| Formula | Space group | Theory | Remark | Result |
|---|---|---|---|---|
| trigonal MoW3S3Se5 | P3m1 | GFN1-xTB (tight binding) | - | unit cell volume (12 atoms) 219.3 Å³ |
| rhombohedral AuSbTeSe | R3m | DFT (r2SCAN) | - | unit cell volume (hexagonal axes) 302.4 Å³; number of formula units Z 3 |
| rhombohedral Cu6Ag | R-3m | DFT (PBEsol) | - | unit cell volume (hexagonal axes, 21 atoms) 256.3 Å³ |
| Ti5CdB8 | P-6m2 | DFT (r2SCAN) | - | unit cell volume (Z = 1) 140.6 Å³; volume per atom 10.04 Å³ |
| monoclinic AuScPbSe3 | P21/m | PET-OMAD-S (machine-learned potential) | doubtful: it relaxed to a cell whose proportions differ from the given one's by over 8% | unit cell volume (12 atoms) 280.7 Å³ |
| tetragonal Zn2Ge3Sn3O8 | P4mm | rev-vdW-DF2 | - | unit cell volume 259.0 Å³; number of atoms in the cell 16; volume per atom 16.19 Å³ |
| hexagonal SrLiAs | P63/mmc | hybrid DFT (HSE06) | - | unit cell volume (Z = 2) 142.1 Å³; volume per atom 23.69 Å³ |
| rhombohedral SnSi | R3m | GFN1-xTB (tight binding) | - | unit cell volume (hexagonal axes) 806.1 Å³; number of atoms in the cell 30 |
| orthorhombic GaInNb | Cmcm | DFT (r2SCAN) | - | unit cell volume 220.5 Å³; number of formula units Z 4 |
| orthorhombic AgTeS2 | Pmn21 | DFT (PBEsol) | - | unit cell volume 184.6 Å³; number of atoms in the cell 8; volume per atom 23.08 Å³ |
| monoclinic AlIn2PAs2 | Cm | DFT (PBEsol) | - | unit cell volume 303.6 Å³; number of atoms in the cell 12; volume per atom 25.30 Å³ |
| hexagonal Pb3Y5 | P63/mcm | r²SCANh | - | unit cell volume 469.1 Å³; number of atoms in the cell 16; volume per atom 29.32 Å³ |
| InGa2P2As | Cm | PET-OMAD-S (machine-learned potential) | - | unit cell volume 271.3 Å³; number of atoms in the cell 12; volume per atom 22.61 Å³ |
| rhombohedral Co4MnP | R3m | DFT (r2SCAN) | - | unit cell volume (hexagonal axes) 205.9 Å³; number of formula units Z 3; volume per atom 11.44 Å³ |
| orthorhombic Al2NiTi | Pmc21 | EAM (force field) | - | unit cell volume (8 atoms) 126.0 Å³ |
| tetragonal Sn2PbMgO6 | P4/mmm | DFT (PBE) | - | unit cell volume 138.0 Å³; number of atoms in the cell 10 |